We ran PET-OMAD-S (machine-learned potential) on K2Mg2PAs in P4mm and found that its elastic constant C44 is 14.43 GPa, its Voigt-Reuss-Hill Poisson ratio ν_VRH is 0.222, its aggregate compressional wave velocity V_P is 4.638 km s⁻¹, its polycrystalline shear wave velocity is 2.771 km s⁻¹ and its Θ_D (elastic) is 310.5 K.

We ran PET-OMat-S (machine-learned potential) on Mo10Si6C in P-31m and found that its elastic constant C44 is 97.45 GPa, its Voigt-Reuss-Hill Poisson ratio ν_VRH is 0.297, its aggregate compressional wave velocity V_P is 6.873 km s⁻¹, its polycrystalline shear wave velocity is 3.692 km s⁻¹ and its Θ_D (elastic) is 510.0 K.

When TiCo5 in F-43m is calculated with r2SCAN (remark: doubtful), the elastic constant C44 is 95.19 GPa, the max. atomic spin moment m_s is 1.884 μ_B, the Voigt-Reuss-Hill Poisson ratio ν_VRH is 0.305, the aggregate compressional wave velocity V_P is 5.943 km s⁻¹, the polycrystalline shear wave velocity is 3.145 km s⁻¹ and the Θ_D (elastic) is 459.6 K.

When CaGa2GeO6 in R-3 is calculated with MACE-MPA-0 (machine-learned potential), the elastic constant C44 is 29.20 GPa, the Voigt-Reuss-Hill Poisson ratio ν_VRH is 0.287, the aggregate compressional wave velocity V_P is 6.161 km s⁻¹, the polycrystalline shear wave velocity is 3.369 km s⁻¹ and the Θ_D (elastic) is 482.6 K.